Calculated properties

KBeAs in P6_3/mmc / DFT (r2SCAN) / net magnetic moment μ: 0.00 μB/atom
LaIn3 in Pm-3m / DFT (PBEsol) / ν (Hill average): 0.264 / aggregate compressional wave velocity VP: 3.654 km s⁻¹ / transverse sound velocity vt of the polycrystalline aggregate: 2.070 km s⁻¹ / θD from elastic constants: 231.2 K [measured: Debye temperature = 168.5 K (calorimetric, from lattice specific heat above 20 K)]
Cs3Pb2I2Br5 in I4/mmm / hybrid DFT (HSE06) / theoretical Eg (direct): 2.52 eV
BaSrSi2O6 in C2/c / DFT (r2SCAN) / density ρ: 4.35 g/cc / formation energy ΔEcp relative to the most competing phases: 58 meV/atom / E_coh: 6.22 eV/atom